First-principles data

[MACE-MPA-0 (machine-learned potential)] Nb3Ta3CN5 [Cm, monoclinic]: cell volume = 261.4 Å³, number of formula units Z = 2
[rev-vdW-DF2] GeS [R3m]: cell volume (hexagonal axes) = 122.7 Å³, number of atoms in the cell = 6, volume per atom = 20.45 Å³
[DFT (PBE)] Er3O3ICl2 [C2/m, monoclinic]: cell volume (36 atoms) = 851.0 Å³
[r2SCAN meta-GGA] AuNi2Fe [P-1, triclinic]: cell volume (Z = 20) = 1018 Å³
[DFT-LDA] Al4NiGe [P4/mmm, tetragonal]: cell volume (6 atoms) = 97.67 Å³
[r2SCAN+D3(BJ)] PSeBr [R3m, rhombohedral]: cell volume (hexagonal axes) = 215.4 Å³, number of formula units Z = 3, volume per atom = 23.93 Å³
[r2SCAN meta-GGA] Pt2PdSr4 [Cm, monoclinic]: cell volume = 849.8 Å³, number of formula units Z = 4
[r2SCAN meta-GGA] Sc4NSe3 [Cmmm, orthorhombic]: cell volume = 289.0 Å³, number of formula units Z = 2
[DFT (PBEsol)] Zn2MgS3 [P3m1, trigonal]: cell volume (6 atoms) = 121.8 Å³, volume per atom = 20.30 Å³
[r2SCAN+rVV10] YNaSe2 [R-3m, rhombohedral]: cell volume (hexagonal axes) = 301.3 Å³, number of atoms in the cell = 12
[GFN1-xTB (tight binding)] SiGe [P-6m2, hexagonal]: cell volume = 183.9 Å³, number of formula units Z = 4
[PET-OMat-S (machine-learned potential)] ZnGa2As2 [Cmmm]: cell volume (10 atoms) = 197.8 Å³